formula, functional, remark, result
junction between In0.375Ga0.625As0.4375Sb0.5625 and AlSb (substrate: AlSb(001)), HSE06 + SOC, -, barrier height for electrons going from In0.375Ga0.625As0.4375Sb0.5625 to AlSb 1.04 eV; barrier height for holes going from In0.375Ga0.625As0.4375Sb0.5625 to AlSb 0.320 eV; calculated energy gap of In0.375Ga0.625As0.4375Sb0.5625 0.184 eV; calculated energy gap of AlSb 1.54 eV
junction between In0.3125Ga0.6875P and GaAs (substrate: In0.3125Ga0.6875P(001)), HSE06 + SOC, -, barrier height for electrons going from In0.3125Ga0.6875P to GaAs -0.230 eV; barrier height for holes going from In0.3125Ga0.6875P to GaAs -0.531 eV; calculated energy gap of In0.3125Ga0.6875P 2.14 eV; calculated energy gap of GaAs 1.38 eV
junction between In0.25Ga0.75As0.5P0.5 and In0.0625Ga0.9375As (substrate: GaAs(001)), HSE06 + SOC, -, barrier height for electrons going from In0.25Ga0.75As0.5P0.5 to In0.0625Ga0.9375As -0.123 eV; barrier height for holes going from In0.25Ga0.75As0.5P0.5 to In0.0625Ga0.9375As -0.242 eV; calculated energy gap of In0.25Ga0.75As0.5P0.5 1.56 eV; calculated energy gap of In0.0625Ga0.9375As 1.19 eV
Si0.03125Ge0.96875/ZnS0.5Te0.5 on Ge(110), HSE06 + SOC, this method failed a lab check: barrier for electrons, barrier height for electrons going from Si0.03125Ge0.96875 to ZnS0.5Te0.5 0.416 eV
junction between In0.875Ga0.125As0.125P0.875 and InAs (substrate: InP(110)), HSE06 + SOC, -, barrier height for electrons going from In0.875Ga0.125As0.125P0.875 to InAs -0.309 eV; barrier height for holes going from In0.875Ga0.125As0.125P0.875 to InAs -0.539 eV; calculated energy gap of In0.875Ga0.125As0.125P0.875 1.223 eV; calculated energy gap of InAs 0.375 eV
junction between AlAs0.5P0.5 and In0.0625Al0.9375P (substrate: GaP(001)), HSE06 + SOC, -, barrier height for electrons going from AlAs0.5P0.5 to In0.0625Al0.9375P -0.018 eV; barrier height for holes going from AlAs0.5P0.5 to In0.0625Al0.9375P 0.316 eV; calculated energy gap of AlAs0.5P0.5 1.852 eV; calculated energy gap of In0.0625Al0.9375P 2.150 eV
β-Al0.75In0.5Ga0.75O3/β-In0.25Ga1.75O3 on β-Al0.5Ga1.5O3(010), a dielectric-dependent hybrid + SOC, -, barrier height for electrons going from β-Al0.75In0.5Ga0.75O3 to β-In0.25Ga1.75O3 -0.149 eV; calculated energy gap of β-Al0.75In0.5Ga0.75O3 4.937 eV; calculated energy gap of β-In0.25Ga1.75O3 4.894 eV
junction between In0.6875Al0.3125As and In0.4375Al0.4375Ga0.125As (substrate: InP(001)), HSE06 + SOC, -, barrier height for electrons going from In0.6875Al0.3125As to In0.4375Al0.4375Ga0.125As 0.183 eV; barrier height for holes going from In0.6875Al0.3125As to In0.4375Al0.4375Ga0.125As 0.106 eV; calculated energy gap of In0.6875Al0.3125As 1.003 eV; calculated energy gap of In0.4375Al0.4375Ga0.125As 1.293 eV
junction between ZnO and Cd0.125Zn0.875O (substrate: GaN(0001)), HSE06 + SOC, -, barrier height for electrons going from ZnO to Cd0.125Zn0.875O -0.318 eV; calculated energy gap of ZnO 2.46 eV; calculated energy gap of Cd0.125Zn0.875O 2.10 eV
junction between β-Al1.25Ga0.75O3 and β-Al0.25In0.5Ga1.25O3 (substrate: β-Ga2O3(010)), a dielectric-dependent hybrid + SOC, -, barrier height for electrons going from β-Al1.25Ga0.75O3 to β-Al0.25In0.5Ga1.25O3 -1.574 eV; calculated energy gap of β-Al1.25Ga0.75O3 6.367 eV; calculated energy gap of β-Al0.25In0.5Ga1.25O3 4.582 eV
In0.1875Al0.8125P/AlAs on In0.375Al0.625P(001), HSE06 + SOC, -, barrier height for electrons going from In0.1875Al0.8125P to AlAs 0.198 eV; barrier height for holes going from In0.1875Al0.8125P to AlAs -0.364 eV; calculated energy gap of In0.1875Al0.8125P 2.094 eV; calculated energy gap of AlAs 1.927 eV
junction between MgSe and ZnTe (substrate: ZnS0.25Te0.75(001)), HSE06 + SOC, -, barrier height for electrons going from MgSe to ZnTe 0.439 eV; barrier height for holes going from MgSe to ZnTe -1.94 eV; calculated energy gap of MgSe 3.52 eV; calculated energy gap of ZnTe 2.02 eV